Simulation summary

PdIr4RhMn5 (space group I4mm, No. 107) / r2SCAN / rigidity modulus 125 GPa / Young's modulus E 313 GPa
Tb2Ni3B6 (space group Cmmm) / r2SCAN / rigidity modulus 147 GPa / Young's modulus E 353 GPa / Poisson's ratio ν 0.20 / mass density 8.01 g cm⁻³ / bulk modulus of elasticity 197 GPa / universal elastic anisotropy (AU) 0.07
BiSb2Te3 (space group P-3m1, No. 164) / r2SCAN+rVV10 / rigidity modulus 20.9 GPa / Young's modulus E 51.7 GPa / Poisson's ratio ν 0.24 / mass density 6.95 g cm⁻³ / bulk modulus of elasticity 30.3 GPa / universal elastic anisotropy (AU) 2.1
AgTlO2 (space group R-3m, No. 166) / r2SCAN / rigidity modulus 17.6 GPa / Young's modulus E 49.9 GPa / Poisson's ratio ν 0.42 / mass density 8.78 g cm⁻³ / bulk modulus of elasticity 99.3 GPa / universal elastic anisotropy (AU) 8.9
Fe3NiO5F (space group C2, No. 5) / r2SCAN+U / rigidity modulus 77 GPa / Young's modulus E 204 GPa
RhOsHf2 (space group Fm-3m, No. 225) / r2SCAN / rigidity modulus 59 GPa / Young's modulus E 162 GPa
CrBaN3 (space group P21/m, No. 11) / r2SCAN / rigidity modulus 47.1 GPa / Young's modulus E 120 GPa / Poisson's ratio ν 0.27 / mass density 5.12 g cm⁻³ / bulk modulus of elasticity 86.6 GPa / universal elastic anisotropy (AU) 0.49
Fe3W2Si (space group P63/mmc, No. 194) / r2SCAN / rigidity modulus 136 GPa / Young's modulus E 342 GPa
Ge2WF8 (space group P-1, No. 2) / r2SCAN+U+rVV10 / rigidity modulus 12.9 GPa / Young's modulus E 32.2 GPa / Poisson's ratio ν 0.25 / mass density 4.90 g cm⁻³ / bulk modulus of elasticity 16.8 GPa / universal elastic anisotropy (AU) 2.9